{"formula": "AgAu6Ba2Cu", "sg": "C2/m, No. 12", "xc": "r2SCAN", "D(E_F) [per eV per atom]": 0.32}
{"formula": "CdCsSe3Y", "sg": "Cmcm, No. 63", "case": "selenium vacancy defect, at (0, 0.38, 0.54), Wyckoff 8f, defect E_form minimized over allowed chemical potentials", "xc": "r2SCAN+rVV10 with HSE06 band edges", "remark": "further charges may be stable", "formation energy at the VBM for charge state +2 [eV]": -0.56, "formation energy at the VBM for charge state +1 [eV]": 0.35, "formation energy at the VBM for charge state 0 [eV]": 1.49}
{"formula": "InMg8Sn4", "sg": "Pm-3m, No. 221", "xc": "r2SCAN", "computed energy gap including spin-orbit interaction [eV]": 0.00}
{"formula": "Fm-3m Al(110) on F-43m ZnSe(110)", "xc": "r2SCAN+rVV10", "remark": "this method failed a lab check: work of separation", "ideal work of separation [J/m^2]": 0.755}
{"formula": "BaLaIn2", "sg": "P4/mmm", "xc": "r2SCAN", "elastic stiffness constant C11 [GPa]": 45.0, "elastic stiffness constant C12 [GPa]": 30.3, "elastic stiffness constant C13 [GPa]": 29.2, "elastic stiffness constant C33 [GPa]": 51.1, "elastic stiffness constant C44 [GPa]": 26.3, "elastic stiffness constant C66 [GPa]": 33.3}
{"formula": "wurtzite-derived orthorhombic N2SnZn", "sg": "Pna21, No. 33", "xc": "HSE06", "computed bandgap [eV]": 1.34}
{"formula": "Ga2MnTi", "sg": "P4/mmm, No. 123", "xc": "r2SCAN", "on-site magnetic moment m_Ti [Bohr magnetons]": -0.44, "on-site magnetic moment m_Mn [Bohr magnetons]": 3.55, "on-site magnetic moment m_Ga [Bohr magnetons]": -0.03}
{"formula": "AuNi4Sc", "sg": "F-43m, No. 216", "xc": "SCAN+rVV10", "DOS near E_F (about ±0.4 eV) [states/eV per atom]": 0.927}
{"formula": "CaSnTeO6", "sg": "P312", "case": "at 300 K", "xc": "r2SCAN", "cubic anharmonic force as a percentage of the harmonic force at classical thermal displacements": 13, "four-phonon scattering as a percentage of all scattering of heat-carrying phonons": 4, "tunnelling contribution as a percentage of thermal conductivity": 1}
{"formula": "D-type Ho2S3", "xc": "r2SCAN", "⟨q_Bader⟩(Ho) [e]": 1.98, "⟨q_Bader⟩(S) [e]": -1.32}
{"formula": "C2NbV", "sg": "R-3m, No. 166", "case": "(10-14) surface plane", "xc": "r2SCAN", "remark": "on (10−14), O next to Nb, H to C", "r2SCAN dissociative adsorption energy of H2O (adjacent fragments) [eV]": -0.64}
{"formula": "PdV", "sg": "P4/mmm, No. 123", "xc": "vdW-DF3-opt1", "basal-plane ρλ [10⁻¹⁶ Ω m²]": 6.869, "ρλ figure of merit for c-axis transport [10⁻¹⁶ Ω m²]": 7.426}